1. Mg₂GeSiN₄ (space group Pc): r²SCAN volume of the conventional unit cell 178.6 Å³, number of formula units Z 2
2. α-quartz silicon(IV) oxide: Tersoff (force field) volume of the conventional unit cell (Z = 3) 123.6 Å³
3. CoSi (space group Pnma): HSE volume of the conventional unit cell 89.10 Å³, number of atoms in the cell 8, volume per atom 11.14 Å³
4. CsRb₂TcO₄ (space group I4̄2m): r²SCAN (remark: doubtful: the cells may be in different spin or electronic states, so their differences needn't come from the stated change) volume of the conventional unit cell 347.6 Å³, number of atoms in the cell 16